DFT results

We ran r²SCAN on YNiGa2 intermetallic (Cmcm) and found that its energy above the hull (EAH) is 14 meV per atom, its cohesive energy is 4.31 eV/atom, its D(E_F) is 0.35 per eV per atom, its unenhanced Sommerfeld coefficient γ is 3.32 mJ/(mol K²) and its ρ is 6.95 g/cm³.
When CaYCu3 intermetallic (Cmcm) is calculated with r²SCAN, the energy above the hull (EAH) is 30 meV per atom, the cohesive energy is 3.74 eV/atom, the D(E_F) is 0.63 per eV per atom, the unenhanced Sommerfeld coefficient γ is 7.50 mJ/(mol K²) and the ρ is 5.20 g/cm³.
We ran r²SCAN on Y4CuGa12 intermetallic (Im-3m) and found that its energy above the hull (EAH) is 35 meV per atom, its cohesive energy is 3.74 eV/atom, its D(E_F) is 0.43 per eV per atom, its unenhanced Sommerfeld coefficient γ is 17.2 mJ/(mol K²) and its ρ is 6.62 g/cm³.
We ran r²SCAN on Ba6O3NF2 (C2/m) and found that its energy above the hull (EAH) is 51 meV per atom, its cohesive energy is 4.80 eV/atom, its D(E_F) is 0.20 per eV per atom, its unenhanced Sommerfeld coefficient γ is 5.5 mJ/(mol K²) and its ρ is 5.88 g/cm³.
When Y3HfZn4 intermetallic (P4/mmm) is calculated with r²SCAN, the energy above the hull (EAH) is 42 meV per atom, the cohesive energy is 3.40 eV/atom, the D(E_F) is 0.82 per eV per atom, the unenhanced Sommerfeld coefficient γ is 15.44 mJ/(mol K²), the ρ is 6.90 g/cm³ and the formation energy with SOC is -0.322 eV/atom.
We ran r²SCAN on TiV5 intermetallic (P-1) and found that its energy above the hull (EAH) is 38 meV per atom, its cohesive energy is 4.64 eV/atom, its D(E_F) is 1.01 per eV per atom, its unenhanced Sommerfeld coefficient γ is 14.34 mJ/(mol K²) and its ρ is 5.99 g/cm³.
We ran r²SCAN on ScTi2Ga4 intermetallic (I4/mmm) and found that its energy above the hull (EAH) is 0.0 meV per atom, its cohesive energy is 4.11 eV/atom, its D(E_F) is 0.49 per eV per atom, its unenhanced Sommerfeld coefficient γ is 8.12 mJ/(mol K²) and its ρ is 5.92 g/cm³.
When lanthanum nickel iridium antimonide (La2Ni3IrSb4) (P-4m2) is calculated with r²SCAN, the energy above the hull (EAH) is 33 meV per atom, the cohesive energy is 4.63 eV/atom, the D(E_F) is 0.51 per eV per atom, the unenhanced Sommerfeld coefficient γ is 12.0 mJ/(mol K²), the ρ is 9.10 g/cm³ and the formation energy with SOC is -0.714 eV/atom.